Hf4Os2Al3In3 in P-6m2 (1 + 1 superlattice) was studied in MS0, where its average DOS within approximately ±0.4 eV of the Fermi level equals 0.617 states/eV per atom.
Within r²SCAN+SOC, electrons in SO3 in P21/c is found to have a 600 K Seebeck coefficient when doped to 1e+18 carriers per cubic centimeter of -557 uV/K, a 600 K Seebeck coefficient when doped to 1e+19 carriers per cubic centimeter of -360 uV/K, a 600 K Seebeck coefficient when doped to 1e+20 carriers per cubic centimeter of -175 uV/K and a 600 K Seebeck coefficient when doped to 1e+21 carriers per cubic centimeter of -45 uV/K.